DFT results

Calculations on tetragonal Hf<sub>3</sub>ScTi<sub>4</sub>P<sub>4</sub> (I4mm, no. 107) with GGA-PBEsol yield a cell volume V of 376.5 Å³ and a number of formula units Z of 2.